DFT results

| crystal | symmetry | system | method | Ir Mössbauer shift δ (w.r.t. Ir metal) [mm/s] |
|---|---|---|---|---|
| Mg3IrPd2Ga3 | P-62m | 193Ir Mössbauer spectrum | r²SCAN | -0.04 |
| Sc₆IrBi₂ | P6̄2m | recoil-free γ-ray resonance absorption by iridium-193 | r²SCAN | 2.44 |
| Zr₃RuIr₂ | Cmmm | recoil-free γ-ray resonance absorption by iridium-193 | r²SCAN | 1.47 |
| MgIrGe | P4/nmm | recoil-free γ-ray resonance absorption by iridium-193 | r²SCAN | -0.52 |
| PdIrTe₃ | Cmc2₁ | recoil-free γ-ray resonance absorption by iridium-193 | r²SCAN | -0.83 |
| Y₄IrPd₂ | R3̄m | recoil-free γ-ray resonance absorption by iridium-193 | r²SCAN | 2.01 |
| Sc4Ir2Cu | R-3m | 193Ir Mössbauer spectrum | r²SCAN | 2.58 |
| LaIrPtP2 | P4/nmm | 193Ir Mössbauer spectrum | r²SCAN | 0.49 |